DFT results

At the r²SCAN+rVV10 level, BeMgTe2 [Pmn2_1] shows a constant-volume heat capacity at 50 K of 31.2 J/(mol K), a constant-volume heat capacity at 100 K of 54.4 J/(mol K), a constant-volume heat capacity at 200 K of 79.2 J/(mol K), a constant-volume heat capacity at 298 K of 88.8 J/(mol K), a constant-volume heat capacity at 600 K of 96.8 J/(mol K) and a constant-volume heat capacity at 1000 K of 98.8 J/(mol K).